Calculations on Ge2LaPd5Sr [P4/mmm, tetragonal] with r2SCAN yield a ρλ product along the least favorable axis of 15.4 ×10⁻¹⁶ Ω m².
Calculations on Ir4P4Y3 [Immm, orthorhombic] with r2SCAN (remark: metallic, and in good metals electrons carry most of the heat) yield a B/G ratio of 2.02, a P-wave velocity VP of 5.35 km/s, a shear wave velocity of 2.92 km/s, an average speed of sound of 3.26 km/s, a Debye characteristic temperature of 376 K and a κ_min of 0.93 W/mK.
Calculations on SrCa6Sn3N2 [Cmmm] with r2SCAN yield a DOS at EF of 0.12 per eV per atom.
Calculations on Cu2SiO3 [Imm2] with r2SCAN (remark: has imaginary modes) yield an ε∞ of 4.64, an optical index n of 2.15, a birefringence δ of 0.178, a reflectance in the transparent region below the gap of 0.134, an electronic contribution to the polarizability of 8.69 Å³ per formula unit and an ωLO,max of 1040 cm^-1.
Calculations on BaCrN2 [Cmce] with r2SCAN yield an intraband plasma frequency of 1.24 eV, an rms Fermi velocity ⟨v_F²⟩^(1/2) of 2.34 ×10⁵ m/s, a ρ·λ of 83.9 ×10⁻¹⁶ Ω m², a lowest plasma frequency ωp of 0.28 eV, a largest intraband plasma frequency of 2.09 eV and a product of bulk resistivity and mean free path (ρ0λ) along the optimal axis of 30.7 ×10⁻¹⁶ Ω m².
Calculations on the orthorhombic LaScO3(100)/cubic SiGe(110) heterojunction with r2SCAN+rVV10 with HSE06 band edges yield a valence band offset of LaScO3 with respect to SiGe of -3.87 eV and a conduction band offset of LaScO3 with respect to SiGe of 0.963 eV.
With r2SCAN+rVV10, we obtain for C10H8N4O14SYb2 [C2/c, monoclinic] a hull distance of 93 meV atom⁻¹, an energy of cohesion of 5.30 eV per atom, a crystallographic density Dx of 3.14 g cm⁻³ and a heat of formation with spin-orbit effects included of -1.138 eV per atom.
With LDA, we obtain for CoRh2Sn(100) [I4/mmm, tetragonal] (6.0 Å film) a DOS near EF (about ±0.2 eV) of 1.507 states/eV per atom, a spin polarization around the Fermi energy of -55.22 % and a largest local spin magnetic moment μ_spin of 1.741 μ_B.
With r2SCAN, we obtain for Eu3O6Re [P21/c, monoclinic] a μ0M of 1.83 T and a spin polarization at EF of 100 %.
Calculations on Al4BaS7 [Pmn21, orthorhombic] (at 600 K) with r2SCAN yield a 50% thermal conductivity accumulation frequency at 100 nm grain size of 142 cm^-1 and a 90% thermal conductivity accumulation frequency at 100 nm grain size of 437 cm^-1.
With r2SCAN with HSE06 band edges, we obtain for BaTiO3 [C2221] (remark: only lower bounds) a p-type pinning energy E_pin(p) − E_VBM of 1.34 eV and an n-type pinning energy below the conduction band minimum of -0.60 eV.
With r2SCAN+U, we obtain for CoTi(PO4)2 [P-1] a ΔHf of -2.5 eV per atom.